Task: estimate the r²SCAN result for Sc4Cu3Ba3O12 (I4/mcm).
Answer: Pugh's ratio B/G 1.92, longitudinal acoustic velocity 6.45 km/s, transverse wave speed c_T 3.58 km/s, average acoustic velocity 3.98 km/s, Debye temperature θ_D 498 K and κ_min 1.3 W m-1 K-1

Q: What does r2SCAN+rVV10 give for VNb3Te6 (P6322) (remark: metallic, and in good metals electrons carry most of the heat)?
A: The Pugh's ratio B/G is 1.35, the longitudinal acoustic velocity is 4.23 km/s, the transverse wave speed c_T is 2.58 km/s, the average acoustic velocity is 2.85 km/s, the Debye temperature θ_D is 291 K and the κ_min is 0.62 W m-1 K-1.

Q: What does r²SCAN give for SnPd2Tb2 (P4/mbm) (remark: metallic, and in good metals electrons carry most of the heat)?
A: The Pugh's ratio B/G is 2.90, the longitudinal acoustic velocity is 3.79 km/s, the transverse wave speed c_T is 1.84 km/s, the average acoustic velocity is 2.07 km/s, the Debye temperature θ_D is 220 K and the κ_min is 0.53 W m-1 K-1.

Q: What does r2SCAN+rVV10 give for ScY3La4Te8 (R-3m) (remark: metallic, and in good metals electrons carry most of the heat)?
A: The Pugh's ratio B/G is 2.56, the longitudinal acoustic velocity is 3.91 km/s, the transverse wave speed c_T is 1.98 km/s, the average acoustic velocity is 2.22 km/s, the Debye temperature θ_D is 211 K and the κ_min is 0.45 W m-1 K-1.

Task: estimate the r²SCAN result for Y2Ni4ZnP3 (P-4m2) (remark: metallic, and in good metals electrons carry most of the heat).
Answer: Pugh's ratio B/G 2.19, longitudinal acoustic velocity 6.09 km/s, transverse wave speed c_T 3.25 km/s, average acoustic velocity 3.63 km/s, Debye temperature θ_D 445 K and κ_min 1.2 W m-1 K-1

Task: estimate the r²SCAN result for CuRh5Fe4 (P4/mmm) (remark: metallic, and in good metals electrons carry most of the heat).
Answer: Pugh's ratio B/G 2.18, longitudinal acoustic velocity 5.86 km/s, transverse wave speed c_T 3.13 km/s, average acoustic velocity 3.49 km/s, Debye temperature θ_D 439 K and κ_min 1.2 W m-1 K-1

Q: What does r²SCAN give for In2PdYb (Cmcm) (remark: metallic, and in good metals electrons carry most of the heat)?
A: The Pugh's ratio B/G is 2.57, the longitudinal acoustic velocity is 3.46 km/s, the transverse wave speed c_T is 1.75 km/s, the average acoustic velocity is 1.97 km/s, the Debye temperature θ_D is 208 K and the κ_min is 0.49 W m-1 K-1.

Q: What does r²SCAN give for In2ZrSc5 (Pbam) (remark: metallic, and in good metals electrons carry most of the heat)?
A: The Pugh's ratio B/G is 1.61, the longitudinal acoustic velocity is 5.11 km/s, the transverse wave speed c_T is 2.98 km/s, the average acoustic velocity is 3.31 km/s, the Debye temperature θ_D is 346 K and the κ_min is 0.76 W m-1 K-1.

Task: estimate the r2SCAN+rVV10 result for C26H28CdN4O8 (P-1).
Answer: Pugh's ratio B/G 2.68, longitudinal acoustic velocity 4.27 km/s, transverse wave speed c_T 2.13 km/s, average acoustic velocity 2.39 km/s, Debye temperature θ_D 339 K and κ_min 1.1 W m-1 K-1

Q: What does r2SCAN+rVV10 give for Nb2TiTe6 (C2/m) (remark: metallic, and in good metals electrons carry most of the heat)?
A: The Pugh's ratio B/G is 1.32, the longitudinal acoustic velocity is 2.94 km/s, the transverse wave speed c_T is 1.81 km/s, the average acoustic velocity is 1.99 km/s, the Debye temperature θ_D is 197 K and the κ_min is 0.40 W m-1 K-1.

Task: estimate the r²SCAN result for In3Rh2Y2 (C2/m) (remark: metallic, and in good metals electrons carry most of the heat).
Answer: Pugh's ratio B/G 2.63, longitudinal acoustic velocity 4.29 km/s, transverse wave speed c_T 2.16 km/s, average acoustic velocity 2.42 km/s, Debye temperature θ_D 259 K and κ_min 0.62 W m-1 K-1

Task: estimate the r²SCAN result for VHfGe (I4/mmm) (remark: metallic, and in good metals electrons carry most of the heat).
Answer: Pugh's ratio B/G 1.59, longitudinal acoustic velocity 5.09 km/s, transverse wave speed c_T 2.98 km/s, average acoustic velocity 3.30 km/s, Debye temperature θ_D 385 K and κ_min 0.94 W m-1 K-1

Q: What does r²SCAN give for AlFe4Sc (F-43m) (remark: metallic, and in good metals electrons carry most of the heat)?
A: The Pugh's ratio B/G is 1.67, the longitudinal acoustic velocity is 5.56 km/s, the transverse wave speed c_T is 3.20 km/s, the average acoustic velocity is 3.56 km/s, the Debye temperature θ_D is 442 K and the κ_min is 1.2 W m-1 K-1.

Q: What does r2SCAN+U give for cobalt blue (Al2CoO4)?
A: The Pugh's ratio B/G is 2.11, the longitudinal acoustic velocity is 8.84 km/s, the transverse wave speed c_T is 4.77 km/s, the average acoustic velocity is 5.32 km/s, the Debye temperature θ_D is 748 K and the κ_min is 2.3 W m-1 K-1.

Task: estimate the r2SCAN+rVV10 result for KLi2PSe4 (I-42m).
Answer: Pugh's ratio B/G 1.81, longitudinal acoustic velocity 3.80 km/s, transverse wave speed c_T 2.14 km/s, average acoustic velocity 2.38 km/s, Debye temperature θ_D 245 K and κ_min 0.54 W m-1 K-1

Q: What does r2SCAN+rVV10 give for YSrSe2 (R-3m) (remark: metallic, and in good metals electrons carry most of the heat)?
A: The Pugh's ratio B/G is 1.61, the longitudinal acoustic velocity is 4.76 km/s, the transverse wave speed c_T is 2.78 km/s, the average acoustic velocity is 3.08 km/s, the Debye temperature θ_D is 308 K and the κ_min is 0.65 W m-1 K-1.